orthorhombic Ga(111)/rhombohedral LaCuO2(11-20) junction | r2SCAN+rVV10 | shortest nearest-neighbour distance across the interface: 1.98 angstrom | interfacial dipole shift: 2.14 eV
Co4Si (space group I4/m) | DFT-r2SCAN | volume: 11 Å³ per atom
ZnGaAl2 (space group P4/mmm), (201)-oriented surface | r2SCAN+rVV10 | E_surf: 1.0 J m-2
PdNiF6 (space group R-3), spin-parallel state | DFT-HSE06 | largest atomic spin magnetic moment: 1.752 μ_B
RbAsF4 (space group C2) | DFT-PBEsol | highest phonon frequency at q = 0 for the cell used in the calculation: 627.5 cm-1
MgCo2Ge (space group Fm-3m) | DFT-r2SCAN | average Mg Bader charge: 1.60 e | average Co Bader charge: -0.57 e | average Ge Bader charge: -0.45 e
La3Au2Zn2Si4 (space group Immm) | DFT-r2SCAN | stiffness matrix element C44: 68.8 GPa | stiffness matrix element C55: 58.8 GPa | stiffness matrix element C66: 52.3 GPa
C38H28N2O8 (space group P-1) | r2SCAN+rVV10 | effective mass of holes at 15° to the ac-plane normal: 10 m₀ | hole eff. mass (14° from a): 28 m₀